{"compound": "Pt5AgSi", "space_group": "P4/mmm", "method": "r²SCAN", "N_5d(EF) of Pt in states/(eV·Pt atom)": 0.74, "N_4d(EF) of Ag in states/(eV·Ag atom)": 0.24, "N_3p(EF) of Si in states/(eV·Si atom)": 0.34}
{"compound": "MnHfTe₄", "space_group": "P2/m, #10", "method": "r2SCAN+rVV10", "N_3d(EF) of Mn in states/(eV·Mn atom)": 0.33, "N_5d(EF) of Hf in states/(eV·Hf atom)": 0.38, "N_5s(EF) of Te in states/(eV·Te atom)": 0.009, "N_5p(EF) of Te in states/(eV·Te atom)": 0.46}